Simulation summary

DFT-r2SCAN predicts that monoclinic MnFeO3 in Cc (remark: the magnetic order is undecided) has a maximum local moment m_max of 3.69 μ_B, a μ0M of 0.00 T and an energy change from FM to the most stable non-FM ordering of -221 meV per magnetic atom.
r2SCAN+SOC predicts that antifluorite dilithium selenide in Fm-3m (pressurized to 6 GPa) has a directionally averaged hole effective mass (harmonic mean) of 0.558 m₀.
rev-vdW-DF2 gives a sheet of 3R-MoS2 in R3m (3 layers) a cleavage energy Ecl of 0.5 J m⁻².
r2SCAN+rVV10 gives orthorhombic Ag2BeCl6 in C222 a magnetic moment of 0.0 Bohr magnetons per atom.
DFT-r2SCAN predicts that rhombohedral AuCrTe2 in R-3m has a maximum local moment m_max of 3.12 μ_B, a μ0M of 0.00 T and an energy change from FM to the most stable non-FM ordering of -2 meV per magnetic atom.
AM05 gives monoclinic Rb12IClBr10 in C2/m (pressurized to 1.5 GPa) (remark: doubtful) a directionally averaged hole effective mass (harmonic mean) of 1.181 m₀.
DFT-PBEsol predicts that hexagonal palladium monotelluride (biaxial ε∥ = -1.5%, (0001) plane) has a cell parameter a of 4.097 Å, a c-axis length of 5.703 Å, a crystallographic density Dx of 9.373 g/cm³, an average nearest-neighbor distance of 2.762 Å, a shortest Te nearest-neighbour distance of 2.762 Å and a longest Te–neighbour distance in the first coordination sphere of 2.762 Å. In the lab, unstrained PdTe (NiAs type, P63/mmc) shows a = 4.152, c = 5.67 Å. In the lab, unstrained PdTe (kotulskite, nickeline type, P63/mmc) shows a density of 9.18 g/cm³.
r2SCAN+rVV10 gives UMnSbN in P4/nmm a V/N of 19 Å3/atom.
r2SCAN+rVV10 predicts that Ta2Si2C3P2 in P-3m1 has a ΔHf of -0.3 eV per atom.
r2SCAN+D4 predicts that (SCl2)(POCl3) in P-1 (anion: Cl) has a hydrolysis energy (forming HCl) of -0.72 eV per H₂O.
DFT-r2SCAN gives orthorhombic cadmium orthogermanate in Pna2_1 a ΔHf of -1.5 eV per atom.
GFN1-xTB (tight binding) predicts that B2NP in Cm has a lowest Γ-point phonon frequency excluding acoustic modes (imaginary reported as negative) of 260.9 cm⁻¹.
r2SCAN+D4 predicts that orthorhombic Hg4ZrCl5 in Amm2 has a magnetic moment of 0.0 Bohr magnetons per atom.
DFT-r2SCAN gives orthorhombic W3OsB2 in Fmm2 a V/N of 12 Å3/atom.
r2SCAN, for the best-conducting or the mean polarisation gives rhombohedral Li3Sn in R-3m (remark: above a zero of ε1 at 1.46 eV that is too damped to count) an energy of the first plasmon for the polarisation of highest conductivity or averaged over polarisations of 11.96 eV.
DFT-PBE predicts that rhombohedral BaHfCl6 in R-3 has a calculated bandgap of 4.1 eV.